| Formula | Space group | Functional | Result |
|---|---|---|---|
| MgO | P4_2/mnm | rigid-ion Morse (force field) | volume of the unit cell (Z = 4) 100.9 Å³; volume per atom 12.61 Å³ |
| spinel CdFe2O4 | Fd-3m | HSEsol | volume of the conventional unit cell 644.0 Å³; number of formula units Z 8 |
| GdMg2Sn | I4/mmm | r2SCAN meta-GGA | unit cell volume (8 atoms) 205.0 Å³; volume per atom 25.62 Å³ |
| AgTaS3 | Cmcm | r²SCAN+rVV10 | volume of the unit cell (Z = 4) 367.0 Å³ |
| Rb2KTlCl4 | P2/m | N12 | conventional cell volume 273.6 Å³; number of atoms in the cell 8; volume per atom 34.20 Å³ |
| H4NBr phase IV | - | PET-OMAD-S+D3(BJ) (machine-learned potential) | cell volume 59.87 Å³; number of atoms in the cell 6; volume per atom 9.978 Å³ |
| RuRh | R-3m | PET-OMat-S (machine-learned potential) | cell volume V (hexagonal axes, 12 atoms) 167.0 Å³ |
| SnSi3Ge4 | Pm | GGA-PBEsol | cell volume V (8 atoms) 184.0 Å³ |
| CoAuSn4 | P4/mmm | PET-OMat-S (machine-learned potential) | volume of the unit cell 137.3 Å³; number of atoms in the cell 6 |
| ScIrCoGa | F-43m | SevenNet-0 (machine-learned potential) | volume of the conventional unit cell 233.2 Å³; number of atoms in the cell 16 |
| Pb4Hf3TeO13 | R3m | r2SCAN meta-GGA | volume of the unit cell (hexagonal axes) 918.5 Å³; number of atoms in the cell 63 |
| InGaAl2N4 | P-42m | PET-OMat-S+D3(BJ) (machine-learned potential) | unit cell volume 95.10 Å³; number of formula units Z 1 |
| K3W4O12 | P4/mmm | GGA-PBEsol | volume of the conventional unit cell 235.0 Å³; number of formula units Z 1 |
| Hf4ZrAl | P-6 | PET-OMAD-S (machine-learned potential) | unit cell volume 124.7 Å³; number of formula units Z 1 |
| Hf2VRe3 | P63/mmc | SevenNet-l3i5 (machine-learned potential) | unit cell volume (12 atoms) 206.0 Å³ |
| NbMo2 | Fmmm | GGA-PBEsol | unit cell volume (Z = 4) 191.6 Å³ |
| TiSiO4 | C2 | SevenNet-0 (machine-learned potential) | volume of the unit cell (24 atoms) 502.0 Å³ |
| LiClO4·H2O | C2 | r²SCAN+rVV10 | unit-cell volume (18 atoms) 211.1 Å³ |
| Cu3IrGa8 | Pm-3m | HSE06 hybrid DFT | unit cell volume (Z = 1) 198.5 Å³ |
| β-Ag2Te | P2_1/c | r2SCAN meta-GGA | volume of the unit cell 276.5 Å³; number of atoms in the cell 12 |
| Na2Ga2S3Se | C2 | GGA-PBEsol | conventional cell volume 373.5 Å³; number of formula units Z 2; volume per atom 23.34 Å³ |
| CaYMgSi2 | Pnma | r2SCAN meta-GGA | unit cell volume 450.2 Å³; number of formula units Z 4 |
| SmNiIn | P-62m | r2SCAN meta-GGA | conventional cell volume (9 atoms) 186.8 Å³ |
| ZnCd3STe3 | P3m1 | GGA-PBEsol | unit cell volume 242.2 Å³; number of formula units Z 1 |